We ran HSE06 on InVO8Se2 [Pm, #6] and found that its high-frequency relative permittivity is 3.79, its optical index n is 1.95, its Δn is 0.364, its sub-bandgap reflectance is 0.103 and its αel is 19.4 Å³ per formula unit.